Computed values

| Formula | Space group | Functional | Result |
|---|---|---|---|
| ULiCsI6 | P-31c, trigonal | r²SCAN+U | mean Bader basin volume V_Bader of Cs 41.6 Å^3; mean Bader basin volume V_Bader of Li 4.4 Å^3; mean Bader basin volume V_Bader of U 22.0 Å^3; mean Bader basin volume V_Bader of I 54.6 Å^3 |
| Mg3Ca4Sr2Ba3Si6O24 | P3, trigonal | r2SCAN | mean Bader basin volume V_Bader of Ba 22.5 Å^3; mean Bader basin volume V_Bader of Sr 15.4 Å^3; mean Bader basin volume V_Bader of Ca 11.9 Å^3; mean Bader basin volume V_Bader of Mg 4.5 Å^3; mean Bader basin volume V_Bader of Si 2.8 Å^3; mean Bader basin volume V_Bader of O 14.8 Å^3 |
| Nb8C2N | C2/m | r2SCAN | mean Bader basin volume V_Bader of Nb 16.4 Å^3; mean Bader basin volume V_Bader of C 11.6 Å^3; mean Bader basin volume V_Bader of N 9.8 Å^3 |
| Pd2Au3Bi4 | C2/m | r2SCAN | mean Bader basin volume V_Bader of Pd 17.7 Å^3; mean Bader basin volume V_Bader of Au 22.3 Å^3; mean Bader basin volume V_Bader of Bi 26.6 Å^3 |
| TaK3Po4 | I-43m, cubic | r²SCAN+rVV10 | mean Bader basin volume V_Bader of K 23.8 Å^3; mean Bader basin volume V_Bader of Ta 20.6 Å^3; mean Bader basin volume V_Bader of Po 56.9 Å^3 |
| AlCoRh2 | P4/mmm, tetragonal | r2SCAN | mean Bader basin volume V_Bader of Rh 18.4 Å^3; mean Bader basin volume V_Bader of Co 10.5 Å^3; mean Bader basin volume V_Bader of Al 4.8 Å^3 |
| Sn3La5N | P63/mcm, hexagonal | r2SCAN | mean Bader basin volume V_Bader of La 24.7 Å^3; mean Bader basin volume V_Bader of Sn 42.3 Å^3; mean Bader basin volume V_Bader of N 17.0 Å^3 |
| GaCoCuO4 | Imma, orthorhombic | r²SCAN+U | mean Bader basin volume V_Bader of Cu 7.7 Å^3; mean Bader basin volume V_Bader of Co 10.9 Å^3; mean Bader basin volume V_Bader of Ga 6.8 Å^3; mean Bader basin volume V_Bader of O 11.6 Å^3 |
| HgLaRbCl6 | P-31c, trigonal | r²SCAN+rVV10 | mean Bader basin volume V_Bader of Rb 29.1 Å^3; mean Bader basin volume V_Bader of La 21.0 Å^3; mean Bader basin volume V_Bader of Hg 19.8 Å^3; mean Bader basin volume V_Bader of Cl 36.1 Å^3 |
| PuKRb2F6 | C2/m, monoclinic | r²SCAN+U | mean Bader basin volume V_Bader of Rb 28.2 Å^3; mean Bader basin volume V_Bader of K 19.5 Å^3; mean Bader basin volume V_Bader of Pu 19.1 Å^3; mean Bader basin volume V_Bader of F 19.0 Å^3 |
| W2CsO6 | I41/amd, tetragonal | r²SCAN+U | mean Bader basin volume V_Bader of Cs 36.1 Å^3; mean Bader basin volume V_Bader of W 9.0 Å^3; mean Bader basin volume V_Bader of O 14.0 Å^3 |
| C8H6ClNO | P21/c | r²SCAN+rVV10 | mean Bader basin volume V_Bader of C 9.5 Å^3; mean Bader basin volume V_Bader of H 5.9 Å^3; mean Bader basin volume V_Bader of O 18.0 Å^3; mean Bader basin volume V_Bader of N 13.2 Å^3; mean Bader basin volume V_Bader of Cl 31.9 Å^3 |
| NbCo2Sr3O9 | C2, monoclinic | r²SCAN+U | mean Bader basin volume V_Bader of Sr 15.7 Å^3; mean Bader basin volume V_Bader of Co 7.2 Å^3; mean Bader basin volume V_Bader of Nb 8.6 Å^3; mean Bader basin volume V_Bader of O 12.4 Å^3 |
| Sr6I7Br5 | Amm2, orthorhombic | r²SCAN+rVV10 | mean Bader basin volume V_Bader of Sr 20.3 Å^3; mean Bader basin volume V_Bader of I 59.3 Å^3; mean Bader basin volume V_Bader of Br 46.1 Å^3 |
| Bi6SnIn8 | R-3, rhombohedral | r²SCAN+rVV10 | mean Bader basin volume V_Bader of In 28.5 Å^3; mean Bader basin volume V_Bader of Sn 29.3 Å^3; mean Bader basin volume V_Bader of Bi 35.3 Å^3 |
| ZrNi2Ge2 | P4/nmm | r2SCAN | mean Bader basin volume V_Bader of Zr 14.5 Å^3; mean Bader basin volume V_Bader of Ni 13.4 Å^3; mean Bader basin volume V_Bader of Ge 15.8 Å^3 |